cubic RuPtAgGa in F-43m, No. 216 / PET-OMAD-S (machine-learned potential) / formation energy 0.00 eV per atom
orthorhombic LaTaO4 in Pbcm, No. 57 / HSE06 / calculated least direct gap 4.14 eV / calculated band gap with spin-orbit coupling 4.13 eV
HgZn2SSe2 in I-4m2 / PET-OMat-S (machine-learned potential) (remark: without LO-TO splitting) / highest zone-center phonon 263 cm⁻¹
monoclinic PtAlSe in P21/c, No. 14 / r2SCAN / calculated least direct gap 0.72 eV
orthorhombic Ba2AuBr2F3 in Cmme, No. 67, no spin / r2SCAN / density 5.67 g/cm³ / cohesive energy 4.48 eV/atom
tetragonal PbTiO3 in P4mm, No. 99, +1% biaxial strain in the (001) plane / PBEsol / elastic constant C13 72.27 GPa / elastic constant C33 61.07 GPa / elastic constant C44 50.45 GPa / energy relative to the unstrained cell 1.003 meV/atom / mean in-plane stress, positive in tension 1.387 GPa / Poisson's ratio (Hill average) 0.262; vs lab value: unstrained PbTiO3 (P4mm): C13 = 77 GPa (single crystal, Brillouin scattering), C33 = 70 GPa (single crystal, Brillouin scattering); unstrained PbTiO3 (tetragonal perovskite, P4mm): Poisson's ratio = 0.2; unstrained PbTiO3 (tetragonal, P4mm): C44 = 69 GPa
rhombohedral Li2CePt2As2 in R-3m, No. 166 / r2SCAN / density 9.19 g/cm³ / cohesive energy 4.49 eV/atom / states at Fermi level 0.51 per eV per atom
cubic GaCr4Se8 in F-43m, No. 216 / PBE / formation energy -0.54 eV per atom
orthorhombic ordered Sn0.5Ge0.5Br2 in Pnna, No. 52 / r2SCAN+rVV10 / magnetic moment 0.00 μB per atom
tetragonal Ga4SiAs2S in I-42m, No. 121 / HSE06+D3 / formation energy -0.36 eV per atom
monoclinic Na3Cr3Ti2O10 in Cm, No. 8 / r2SCAN / largest atomic moment 2.36 μB / magnetisation 0.00 T / lead of parallel spins over the best other order -29 meV per magnetic atom
tetragonal CuAlGeSe4 in I-4, No. 82 / HSE06 / calculated least direct gap 2.32 eV / density 4.72 g/cm³ / energy above competing phases 9 meV/atom; vs lab value: CuAlGeSe4 (tetragonal): density = 4.76 g/cm³ (X-ray density)